Computed values

Compound  Symmetry  System  Method  Remark  Result  measured
cadmium(II) sulfide (CdS)  R3m, rhombohedral  (10-14)-oriented surface, outermost layer Cd, subsurface S, from the bulk band edges  DFT-HSE06  -  surface electron affinity (EA) 4.79 eV  CdS (P63mc): surface electron affinity 4.5 eV
Na2PdSe2  Cmc2_1, orthorhombic  for T = 300 K  DFT-r2SCAN  -  κ_L 1.6 W/(m·K); lattice thermal conductivity κ_l in the absence of isotopic disorder 1.7 W/(m·K); κ_lat (grain size 100 nm) 1.4 W/(m·K); thermal diffusivity due to phonons 0.94 mm²/s; volumetric specific heat at constant volume 1.76 MJ/(m³ K); heat-capacity-weighted anharmonic phonon linewidth as a percentage of frequency 3.9  -
LaPdAl11  C2/m, monoclinic  -  DFT-r2SCAN  -  ρλ figure of merit along the worst transport axis 15.8 ×10⁻¹⁶ Ω m²  -
Rb3Ac2BiS6  C2/m, monoclinic  substitutional magnesium on the actinium site, growth conditions most conducive to defect formation  r2SCAN+rVV10 with HSE06 band edges  further charges may be stable  defect formation energy of the +1 charge state for E_F at the valence band edge 0.43 eV; defect formation energy of the -1 charge state for E_F at the valence band edge 2.15 eV  -
Ag5Cu6Al  Cm, monoclinic  neutral silver vacancy (next to 7 Ag and 6 Cu), 36 atoms per supercell  HISS  -  DOS within ~0.4 eV of E_F 0.208 states/eV per atom  -
ZnPt(CN)4  P42/mcm  (102) surface, ending in CN over CN and ZnPt, from the bulk band edges  DFT-HSE06  -  valence band maximum below the vacuum level 8.21 eV  -
BaPdO3  P63cm  at 600 K  DFT-r2SCAN  -  phonon frequency at which cumulative κ_lat reaches 50% of the total 202 cm⁻¹; phonon frequency at which cumulative κ_lat reaches 90% of the total 341 cm⁻¹  -
LuY3In4(AsO4)8  I-42m, tetragonal  -  B3LYP  -  calculated band gap including spin-orbit coupling 4.52 eV; ρ 5.40 g/cc; E_hull (compound itself excluded from the hull) 40 meV per atom  -
MgHg2Se3  Imm2, orthorhombic  conduction-band electrons  HSE06 + spin-orbit coupling  -  thermopower at 900 K for a doping level of 1e+18 cm⁻³ -342 μV/K; thermopower at 900 K for a doping level of 1e+19 cm⁻³ -166 μV/K  -
half-Heusler MnPtSn  F-43m, cubic  -  DFT-PBEsol  -  Θ_D (elastic) 209.7 K  -
Ba4HfO6  R-3c, rhombohedral  substitutional manganese on the hafnium site  the study of a defect (r2SCAN, against HSE06's band edges)  -  E_form (mid-gap Fermi level, growth conditions favoring the defect) 0.05 eV  -
K4GeSe4  P-43n, cubic  hydrogen interstitial  r2SCAN+rVV10 with HSE06 band edges  -  number of unpaired electrons in the +1 charge state 0.00; number of unpaired electrons in the 0 charge state 1; number of unpaired electrons in the -1 charge state 0.00  -
K2HgF6  P-3m1  -  DFT-r2SCAN  -  electric field gradient V_zz at K -1.00 ×10²¹ V/m²; potassium electric field gradient (EFG) asymmetry parameter 0.01; magnitude of the K quadrupole coupling constant 1.46 MHz; highest ν_NQR(K) 0.728 MHz; electric field gradient V_zz at F 20.6 ×10²¹ V/m²; fluorine electric field gradient (EFG) asymmetry parameter 0.05  -
Pd5As  C2/m, monoclinic  -  DFT-r2SCAN  -  reflectivity (450 nm) 55 %; reflectivity (550 nm) 61 %; reflectivity (633 nm) 63 %; reflectivity (650 nm) 63 %  -
Sc3ZnAl3Si2  P-62m, hexagonal  -  HISS  -  calculated VBM–CBM gap 0.00 eV  -
NaCu3Te2  R-3m, rhombohedral  hole carriers  r2SCAN + spin-orbit coupling  The undoped crystal's own electrons and holes change the coefficient by 10 μV/K or more up to 10¹⁸ per cm³ at 600 K and up to 10¹⁹ at 900 K, and the second set's often at heavier doping and lower temperature too. Those values, of which some even have their sign reversed, hang on the gap, and on giving electrons and holes the same relaxation time. r2SCAN usually makes a gap too narrow. HSE06 gives these bands a gap of 0.79 eV  thermopower at 900 K for a doping level of 1e+18 cm⁻³ -152 μV/K; thermopower at 900 K for a doping level of 1e+19 cm⁻³ 269 μV/K; thermopower at 900 K for a doping level of 1e+20 cm⁻³ 262 μV/K; thermopower at 900 K for a doping level of 1e+21 cm⁻³ 161 μV/K  -
Fr2SnAs2S6  P-3m1, trigonal  -  r2SCAN+rVV10  -  magnitude of the As quadrupole coupling constant 156 MHz; highest ν_NQR(As) 77.9 MHz; electric field gradient V_zz at S -15.8 ×10²¹ V/m²; sulfur electric field gradient (EFG) asymmetry parameter 0.97; magnitude of the S quadrupole coupling constant 26.5 MHz; highest ν_NQR(S) 15.2 MHz  -
Zn3O(SO4)2  P21/m  -  DFT-r2SCAN  -  conduction-band effective mass along b 0.43 m₀; electron mass 10° off the ab-plane normal 0.48 m₀; electron effective mass along a direction 10° from [100] 0.49 m₀  -
ordered GeS0.4Se0.4Te0.2  Cm, monoclinic  neutral selenium vacancy (site 2 of 2), 30 atoms per supercell  DFT-r2SCAN  -  calculated occupied-unoccupied gap 0.000 eV  -
TlIn18Sb5S36  Pm, monoclinic  -  HSEsol  -  calculated band gap including spin-orbit coupling 1.93 eV; ρ 4.64 g/cc; E_hull (compound itself excluded from the hull) 68 meV per atom  -
Ba7Ge(BO3)6  R-3, rhombohedral  for T = 600 K  DFT-r2SCAN  -  third-order force as a percentage of the second-order force for classical thermal displacements 20; percentage share of four-phonon interactions in the scattering of heat-conducting phonons 20; percent of lattice heat conduction due to interband phonon tunneling 53  -
YAlN2  P3m1, trigonal  +3% [1-100] uniaxial strain  DFT-r2SCAN  -  atomic volume 14.4 Å^3/atom  -
strontium tin oxide (SrSnO3)  Imma, orthorhombic  substitutional lithium on the strontium site, growth conditions most conducive to defect formation  r2SCAN with HSE06 band edges  The perfect crystal gains by a distortion that a defect or a carrier set off in another calculation, so it is probably unstable at 0 K, and these numbers are for the undistorted form  defect formation energy of the +2 charge state for E_F at the valence band edge 1.91 eV; defect formation energy of the 0 charge state for E_F at the valence band edge 2.47 eV; defect formation energy of the -1 charge state for E_F at the valence band edge 3.44 eV  -
Mg6Pt2Ga  Immm  -  DFT-r2SCAN  -  N(E_F) including spin-orbit coupling 0.42 per eV per atom  -